r2SCAN+rVV10 with HSE06 band edges run on BiInSe3 (R3m), Mg on In's site, in the growth that favours it most finished: defect formation energy ΔHD,q (q = +1, EF = EV) = 1.29 eV, defect formation energy ΔHD,q (q = 0, EF = EV) = 0.91 eV, defect formation energy ΔHD,q (q = -1, EF = EV) = 0.92 eV
r2SCAN with HSE06 band edges run on SrZn2As2 (P-3m1, No. 164), Al substituting for Zn, in the growth environment that most promotes this defect finished: defect formation energy ΔHD,q (q = +1, EF = EV) = -0.34 eV, defect formation energy ΔHD,q (q = 0, EF = EV) = 0.80 eV